Calculated properties

Within WC, CoF2 (P42/mnm) is found to have a magnetic moment per formula unit of 0.00 μB.
BaSbCl (Pnma) was studied in HSEsol, where its net magnetisation per formula unit equals 0.00 Bohr magnetons.
Within r2SCANh, CuAlTeS (Cc) is found to have a magnetic moment of 0.00 μB per formula unit.
HfCoIrSi2 (Cmme) was studied in DFT (PBEsol), where its total magnetic moment equals 0.20 μB per formula unit.
CePuMn2As2O2 (P4mm) was studied in r2SCAN meta-GGA, where its total spin moment equals 4.04 μB/formula unit.
Within DFT (PBE), marcasite OsN2 is found to have a total magnetic moment of 0.00 μB/formula unit.
NaErO2 (I41/amd) was studied in r2SCAN meta-GGA (remark: another spin order may be lower), where its total spin moment equals 3.0 μB per formula unit.
Within r2SCAN meta-GGA, Ru2MnAl (Fm-3m) is found to have a net moment of 0.00 μB/formula unit.
Within DFT (PBEsol), Li3Al3(BO3)4 (I-43d) is found to have a magnetic moment of 0.00 μB/formula unit.
Within r2SCAN meta-GGA, Rb4KTlCd2Ga2Se8 (P21) is found to have a total magnetic moment of 0.00 μB per formula unit.
Y6MnBi2 (P-62m) was studied in r2SCAN+rVV10, where its net magnetisation per formula unit equals 1.33 Bohr magnetons.
Within r2SCAN meta-GGA, KBa3Ir6O19 (R3) is found to have a net moment of 0.00 μB/formula unit.
Within r2SCAN meta-GGA, Mn2AuPdNi4 (Pmmm) (remark: another spin order may be lower) is found to have a magnetic moment of 10.51 μB/formula unit.
Within r2SCAN meta-GGA, FeAl3 (P63/mmc) is found to have a total spin moment of 0.00 μB/formula unit.
Nb5B2P (I4/mcm) was studied in DFT (PBEsol), where its net magnetisation per formula unit equals 0.00 Bohr magnetons.
Cu3O4 (Fm-3m) was studied in r2SCAN meta-GGA, where its net moment per formula unit equals 1.00 μB.